Task: estimate the r²SCAN result for CsCl-type RuGa.
Answer: conventional cell volume (2 atoms) 27.00 Å³

Task: estimate the PBEsol result for Ti₃TaCo₄Ge₄ (Pmm2).
Answer: conventional cell volume (Z = 1) 160.9 Å³

Q: What does r2SCAN+U give for Ni₂O(SO₄) (I4₁/amd)?
A: The conventional cell volume is 349.1 Å³, the number of atoms in the cell is 32 and the volume per atom is 10.91 Å³.

Q: What does r2SCAN+rVV10 give for LaBi₆RuO₈(NO₃)₈ (Cm)?
A: The conventional cell volume is 1226 Å³ and the number of formula units Z is 2.

Task: estimate the r²SCAN result for PdAu₉Ta₁₂N₁₀ (Pm).
Answer: conventional cell volume (32 atoms) 424.0 Å³

Task: estimate the r²SCAN result for Cd₂Be₂SSe₃ (P3m1).
Answer: conventional cell volume 175.4 Å³ and number of formula units Z 1

Q: What does PBEsol give for Ba₂SrCaO₄ (P2/m)?
A: The conventional cell volume (8 atoms) is 142.5 Å³ and the volume per atom is 17.82 Å³.

Task: estimate the r²SCAN result for Cs₄Si₃S₃ (Fmm2).
Answer: conventional cell volume 1434 Å³ and number of formula units Z 4